Calculated properties

## Ni3Co3Se8 in R-3m
r²SCAN results
convex hull distance ΔE_hull: 0.0 meV/atom
E_coh per atom: 3.83 eV atom⁻¹
density of states at the Fermi level: 0.48 per eV per atom
band value of the electronic specific heat coefficient: 15.8 mJ/(mol K²)
ρ_calc: 6.85 g/cm³

## Ti4NbN4 in I4/m
r²SCAN results
convex hull distance ΔE_hull: 31 meV/atom
E_coh per atom: 6.63 eV atom⁻¹
density of states at the Fermi level: 0.43 per eV per atom
band value of the electronic specific heat coefficient: 9.18 mJ/(mol K²)
ρ_calc: 5.89 g/cm³

## γ-NaBH4
r²SCAN results
molar heat capacity at constant volume at 50 K: 14.4 J/(mol K)
molar heat capacity at constant volume at 100 K: 36.6 J/(mol K)
molar heat capacity at constant volume at 200 K: 59.4 J/(mol K)
molar heat capacity at constant volume at 298 K: 71.4 J/(mol K)
molar heat capacity at constant volume at 600 K: 97.8 J/(mol K)
molar heat capacity at constant volume at 1000 K: 120.0 J/(mol K)
experimental value: NaBH4 (Fm-3m): heat capacity 86.8 J/(mol K) (298 K)

## Nb3Al2N in P4_132
r²SCAN results
vibrational entropy at 50 K: 4.8 J/(mol K)
vibrational entropy at 100 K: 28.8 J/(mol K)
vibrational entropy at 200 K: 86.4 J/(mol K)
vibrational entropy at 298 K: 133.2 J/(mol K)
vibrational entropy at 600 K: 228.0 J/(mol K)
vibrational entropy at 1000 K: 302.4 J/(mol K)

## AgAsO2 in C2
r²SCAN results
vibrational entropy at 50 K: 18.4 J/(mol K)
vibrational entropy at 100 K: 44.0 J/(mol K)
vibrational entropy at 200 K: 84.4 J/(mol K)
vibrational entropy at 298 K: 114.8 J/(mol K)
vibrational entropy at 600 K: 176.4 J/(mol K)
vibrational entropy at 1000 K: 225.2 J/(mol K)

## Ag5Au4 in I4/mmm
r²SCAN results
convex hull distance ΔE_hull: 9 meV/atom
E_coh per atom: 3.18 eV atom⁻¹
density of states at the Fermi level: 0.26 per eV per atom
band value of the electronic specific heat coefficient: 5.58 mJ/(mol K²)
ρ_calc: 14.1 g/cm³
formation enthalpy with spin-orbit coupling: -0.063 eV atom⁻¹

## CaV2Ga4 in I4/mmm, (101) surface, 4.0 Å film
PBEsol+DMFT results
electronic specific heat coefficient Cel/T: 19.474 mJ/(mol K²)

## TmCoC in P4_2/mmc
r²SCAN results
convex hull distance ΔE_hull: 0.0 meV/atom
density of states at the Fermi level: 0.29 per eV per atom
band value of the electronic specific heat coefficient: 2.04 mJ/(mol K²)
ρ_calc: 9.13 g/cm³
net magnetic moment excluding 4f moments: 0.00 μB per formula unit

## BaNiSb in P213
r2SCAN+rVV10 results
convex hull distance ΔE_hull: 112 meV/atom
E_coh per atom: 4.03 eV atom⁻¹
density of states at the Fermi level: 0.47 per eV per atom
band value of the electronic specific heat coefficient: 3.33 mJ/(mol K²)
ρ_calc: 6.51 g/cm³
formation enthalpy with spin-orbit coupling: -0.715 eV atom⁻¹

## La2Ir4GeAs3 in P-4m2
r²SCAN results
convex hull distance ΔE_hull: 29 meV/atom
E_coh per atom: 5.76 eV atom⁻¹
density of states at the Fermi level: 0.52 per eV per atom
band value of the electronic specific heat coefficient: 12.3 mJ/(mol K²)
ρ_calc: 11.99 g/cm³
formation enthalpy with spin-orbit coupling: -0.861 eV atom⁻¹

## SrZn2MoN4 in Pmn2_1
PET-MAD, harmonic, at constant volume, on a structure that the potential relaxed and DFT didn't results
harmonic heat capacity at 298 K by a learned potential: 153.6 J/(mol K)

## U3VSb5 in P63/mcm
r²SCAN results
convex hull distance ΔE_hull: 0.0 meV/atom
E_coh per atom: 4.36 eV atom⁻¹
density of states at the Fermi level: 0.59 per eV per atom
band value of the electronic specific heat coefficient: 12.51 mJ/(mol K²)
ρ_calc: 9.93 g/cm³
formation enthalpy with spin-orbit coupling: -0.597 eV atom⁻¹

## Na3Cd2IrO6 in C2/m
r²SCAN results
convex hull distance ΔE_hull: 17 meV/atom
E_coh per atom: 3.84 eV atom⁻¹
density of states at the Fermi level: 0.08 per eV per atom
band value of the electronic specific heat coefficient: 2.2 mJ/(mol K²)
ρ_calc: 6.53 g/cm³
formation enthalpy with spin-orbit coupling: -1.388 eV atom⁻¹

## SrAuAs in P63/mmc
r²SCAN results
lowest optical-branch frequency at the BZ center (negative for an imaginary mode): 52.22 cm^-1
linear CTE α_avg (300 K): 15.22 ×10⁻⁶ K⁻¹
linear thermal expansivity normal to the c-axis at 300 K: 13.18 ×10⁻⁶ K⁻¹
linear thermal expansion coefficient parallel to the c axis at 300 K: 19.29 ×10⁻⁶ K⁻¹
overall Grueneisen parameter (T = 300 K): 1.661
isobaric heat capacity at 300 K: 74.55 J/(mol K)

## Ag2BiO3 in Pnn2
r²SCAN results
vibrational entropy at 50 K: 37.8 J/(mol K)
vibrational entropy at 100 K: 82.2 J/(mol K)
vibrational entropy at 200 K: 150.0 J/(mol K)
vibrational entropy at 298 K: 199.8 J/(mol K)
vibrational entropy at 600 K: 297.0 J/(mol K)
vibrational entropy at 1000 K: 371.4 J/(mol K)

## PdAu6Al2 in C2/m
r²SCAN results
convex hull distance ΔE_hull: 49 meV/atom
E_coh per atom: 3.81 eV atom⁻¹
density of states at the Fermi level: 0.26 per eV per atom
band value of the electronic specific heat coefficient: 5.49 mJ/(mol K²)
ρ_calc: 14.98 g/cm³
formation enthalpy with spin-orbit coupling: -0.290 eV atom⁻¹

## Cr3NiP4 in Pm
PBEsol+DMFT results
electronic specific heat coefficient Cel/T: 33.144 mJ/(mol K²)

## BaPt2Sb2 in C2/m
r²SCAN results
convex hull distance ΔE_hull: 0.0 meV/atom
E_coh per atom: 4.60 eV atom⁻¹
density of states at the Fermi level: 0.50 per eV per atom
band value of the electronic specific heat coefficient: 5.85 mJ/(mol K²)
ρ_calc: 10.51 g/cm³
formation enthalpy with spin-orbit coupling: -0.869 eV atom⁻¹
experimental value: Sommerfeld coefficient 8.6 mJ/(mol K²) (monoclinic variant of CaBe2Ge2 type, polycrystal)

## Mn16GeC4 in C2/m
r²SCAN results
convex hull distance ΔE_hull: 55 meV/atom
E_coh per atom: 4.13 eV atom⁻¹
density of states at the Fermi level: 0.40 per eV per atom
band value of the electronic specific heat coefficient: 19.7 mJ/(mol K²)
ρ_calc: 6.83 g/cm³

## Mo2N in R-3m, at 8 GPa
PBEsol+DMFT results
electronic specific heat coefficient Cel/T: 4.671 mJ/(mol K²)

## rock-salt BaTe in Fm-3m
DFT-LDA results
linear CTE α_avg (300 K): 13.51 ×10⁻⁶ K⁻¹
overall Grueneisen parameter (T = 300 K): 1.421
isobaric heat capacity at 300 K: 50.02 J/(mol K)
entropy at 298.15 K: 98.30 J/(mol K)
experimental value: standard entropy 99.6 J/(mol K) (298 K)

## glassy AlSiBOxNy (Al:Si:B = 63:32:5, O:N = 67:33)
r2SCAN+rVV10 results
remark: a learned potential made the glass
phonon contribution to the entropy at 300 K: 1.49 k_B per atom
zero-point energy: 99.5 meV/atom

## CaFe2Ti2(PO4)6 in R3
r2SCAN+U results
vibrational entropy at 50 K: 35 J/(mol K)
vibrational entropy at 100 K: 133 J/(mol K)
vibrational entropy at 200 K: 360 J/(mol K)
vibrational entropy at 298 K: 564 J/(mol K)
vibrational entropy at 600 K: 1032 J/(mol K)
vibrational entropy at 1000 K: 1438 J/(mol K)

## Ca2Rh3PtSn4 in P-4m2
r²SCAN results
convex hull distance ΔE_hull: 56 meV/atom
E_coh per atom: 4.59 eV atom⁻¹
density of states at the Fermi level: 0.60 per eV per atom
band value of the electronic specific heat coefficient: 14.2 mJ/(mol K²)
ρ_calc: 8.22 g/cm³
formation enthalpy with spin-orbit coupling: -0.661 eV atom⁻¹